Simulation summary

| formula | theory | valence offset (film less substrate) [eV] | conduction offset (film less substrate) [eV] |
|---|---|---|---|
| tetragonal PbTiO3(100) deposited on cubic GaAs(110) | r2SCAN+rVV10 with HSE06 band edges | -1.40 | 0.155 |
| monoclinic Y2GeO5(10-1) deposited on hexagonal MoTe2(0001) | r2SCAN+rVV10 with HSE06 band edges | -2.77 | 1.88 |
| tetragonal InGaP2(100) [zincblende (110)] deposited on antifluorite K2Te(110) | r2SCAN+rVV10 with HSE06 band edges | 0.81 | -0.19 |
| R-3m Ba3V2O8(0001) on Cm ScAl3N4(010) [wurtzite (11-20)] | r2SCAN+rVV10 with HSE06 band edges | -1.68 | -1.38 |